Computed values

crystal  space group  functional  result
Ag3RhHf2  P4mm  r²SCAN  energy above hull 98 meV/atom; cohesive energy 4.72 eV/atom; states at Fermi level 0.38 per eV per atom; unenhanced Sommerfeld coefficient 5.46 mJ/(mol K²); density 12.19 g/cm³; formation energy with spin-orbit coupling -0.257 eV/atom
ZnCo2Sc2  Immm  r²SCAN  energy above hull 75 meV/atom; cohesive energy 4.06 eV/atom; states at Fermi level 0.57 per eV per atom; unenhanced Sommerfeld coefficient 6.70 mJ/(mol K²); density 5.82 g/cm³